DFT results

AgCl<sub>6</sub>KSn in P312, #149 by DFT (PBEsol) -> formation energy -1.14 eV per atom
PPt<sub>5</sub>Tl in P4/mmm, #123 by r2SCAN meta-GGA -> formation energy -0.29 eV per atom
AuCl<sub>3</sub> in P2<sub>1</sub>/c, #14 by PBE0 -> formation energy -0.31 eV per atom; vs lab value: formation enthalpy -117.6 kJ/mol, or -0.3047 eV/atom (298.15 K)
Fe<sub>7</sub>Pt in Pmmm, #47 by DFT (PBEsol) -> formation energy 0.01 eV per atom
CrGeMnV in F-43m, #216 by MACE-MPA-0 (machine-learned potential) -> formation energy -0.19 eV per atom
ordered Sr<sub>0.5</sub>Ca<sub>0.5</sub>AuZn in Pmc2<sub>1</sub>, #26, 1:1 superlattice by r2SCAN+SOC (remark: doubtful: it includes the strain energy of another functional's geometry) -> formation energy -0.64 eV per atom
Ag<sub>4</sub>BaCu<sub>3</sub>F<sub>12</sub> in Im-3, #204 by r2SCAN meta-GGA -> formation energy -1.84 eV per atom
ordered Ga<sub>0.625</sub>Al<sub>0.375</sub>Sb in R3m, #160 by HSE06 hybrid DFT -> formation energy -0.27 eV per atom
HfTiInAl in P4mm by MS2 -> formation energy -0.34 eV per atom
InS<sub>6</sub>Sb<sub>2</sub>Sc in R3m, #160 by BEEF-vdW -> formation energy -0.76 eV per atom
CaF<sub>5</sub>Tl in C2/c, #15 by r2SCAN meta-GGA -> formation energy -2.90 eV per atom
Er2CuGe4O12 in No. 2 by r2SCAN+U -> formation energy -2.40 eV per atom
Ca<sub>3</sub>Sr<sub>2</sub>Zn<sub>4</sub> in P2<sub>1</sub>/c, #14 by r2SCAN meta-GGA -> formation energy -0.19 eV per atom
Hf<sub>2</sub>N<sub>9</sub>Ti<sub>5</sub> in C2/m, #12 by r2SCAN meta-GGA -> formation energy -1.79 eV per atom
BiNbO<sub>4</sub> in Cmc2<sub>1</sub>, #36 by r2SCAN meta-GGA -> formation energy -2.28 eV per atom
PS<sub>3</sub>Zn in R-3, #148 by r2SCAN+D3(BJ) -> formation energy -0.60 eV per atom